Simulation summary

Compound & Space group & Theory & Result \\
\hline
tantalum nickel arsenide TaNiAs$_2$ & Pnma & r2SCAN meta-GGA & magnitude of C$_Q$(Ni) 11.3 MHz; position of the highest-frequency peak in the nickel NQR spectrum 5.72 MHz \\
Ba2Mn2Bi2O & P63/mmc & r2SCAN+rVV10 & magnitude of C$_Q$(Bi) 193 MHz; position of the highest-frequency peak in the bismuth NQR spectrum 32.1 MHz; principal EFG component V$_{zz}$ at the O site 3.84 ×10²¹ V/m²; asymmetry parameter η of the O EFG tensor 0.03; magnitude of C$_Q$(O) 2.38 MHz; position of the highest-frequency peak in the oxygen NQR spectrum 0.713 MHz \\